DFT results

Calculations on TiSn2S4Se2 (space group C2/m) with r²SCAN+rVV10 yield a mean bond length between the Ti site and its 6 nearest neighbours of 2.512 Å.